Calculated properties

r2SCAN meta-GGA run on BaPd [Cmcm] finished: wavelength of the reflectance dip = 450 nm, reflectance at the dip = 39 %
PET-MAD-S 1.6 (machine-learned potential) run on SrCuSeF [P4/nmm] finished: ΔEf = -2.28 eV atom⁻¹
r2SCAN with HSE06 band edges run on Mg3TeO6 (magnesium orthotellurate) [R3], O self-interstitial finished: double donor level (+2/+1) above Ev = 0.70 eV, double donor level (+2/+1) below Ec = 4.33 eV, donor level (+1/0) above Ev = 1.36 eV, donor level (+1/0) below Ec = 3.67 eV, acceptor level (0/-1) above Ev = 4.20 eV, acceptor level (0/-1) below Ec = 0.84 eV
r2SCAN+rVV10 run on ZrP2S7 [Fddd], (100) surface plane, S termination above S and S, from the bulk band edges finished: surface EA = 4.67 eV
r2SCAN+rVV10 run on Nb3B4(001) on trigonal La2O3(0001) (remark: this method failed a lab check: work of separation) finished: W_sep = 2.27 J m⁻²
HSE06 hybrid DFT run on Cs3HClF [P2_1/m] finished: computed band gap Eg = 4.27 eV
r2SCAN meta-GGA run on ReO3-type tungstic oxide, O 1s XPS peak, reference: IrO2, in space group 136 finished: binding energy with respect to the top of the valence band = 528.04 eV, XPS chemical shift = -1.96 eV, initial-state core-level shift = -2.82 eV, screening correction to the initial-state core-level shift = 0.87 eV
r2SCAN+U run on Li2PaPuCl8 [P-1] finished: unscreened plasma frequency = 0.45 eV, vF,rms = 0.99 ×10⁵ m/s, resistivity–mean free path product (ρλ) = 275 ×10⁻¹⁶ Ω m², ωp,min = 0.03 eV, maximum plasma energy ħω_p = 0.77 eV, figure of merit ρλ along the optimal transport axis = 93.1 ×10⁻¹⁶ Ω m²
GW (G₀W₀@r2SCAN) run on Zn2CdTe3 [Cmc2_1] finished: computed smallest direct gap = 2.156 eV
r2SCAN + SOC run on MgBeSn2P4 [I-4], electrons as charge carriers finished: thermoelectric power (TEP) at 300 K with doping of 1e+18 per cubic centimetre = -422 μV/K, thermoelectric power (TEP) at 300 K with doping of 1e+19 per cubic centimetre = -238 μV/K, thermoelectric power (TEP) at 300 K with doping of 1e+20 per cubic centimetre = -119 μV/K, thermoelectric power (TEP) at 300 K with doping of 1e+21 per cubic centimetre = -57 μV/K
r2SCAN+D4 run on YSBr [Pmmn] finished: cell volume per atom = 29.7 A^3/atom
HSE06 hybrid DFT run on Rb2WO3(SeO3) [Pnma] finished: ΔEf = -1.77 eV atom⁻¹
r2SCAN with HSE06 band edges run on CdSiAsP [Cc], vacant As site, in the growth that favours it most finished: formation energy at the VBM for charge state +3 = 1.78 eV, formation energy at the VBM for charge state +2 = 1.81 eV, formation energy at the VBM for charge state +1 = 1.92 eV, formation energy at the VBM for charge state 0 = 2.55 eV, formation energy at the VBM for charge state -1 = 3.27 eV, formation energy at the VBM for charge state -2 = 4.96 eV
HSE06 hybrid DFT run on Mg9Si5 [P63/m] finished: DOS effective mass md* of the conduction band = 0.50 m_0, effective density of states for electrons at T = 300 K = 9e+18 cm^-3, hole effective mass mh* = 0.26 m_0, minimum hole effective mass over all directions = 0.10 m_0, largest principal hole effective mass = 0.98 m_0, effective hole mass for density of states calculations = 0.45 m_0
DFT (PBEsol) run on PtAlGe [F-43m] finished: lowest Γ-point phonon frequency excluding acoustic modes (imaginary reported as negative) = 169.5 1/cm
r2SCAN+rVV10 run on Ba2SiSe4 [P21/m], (011) surface, ending in Ba over 2 Se finished: E_surf = 0.41 J m⁻²